[mBJ] T2-MgAl2C2 [P-3m1], -1% uniaxial strain along [11-20] (remark: doubtful): effective mass of electrons = 0.39 m_e
[TPSS] MgAl2O4 spinel [Fd-3m], -4.5% biaxial strain in the (001) plane: effective mass of electrons = 0.38 m_e
[DFT (PBE)] calcite-type GaBO3 [R-3c]: effective mass of electrons = 0.53 m_e
[r2SCAN meta-GGA] SrCaSeS3 [C2]: effective mass of electrons = 0.52 m_e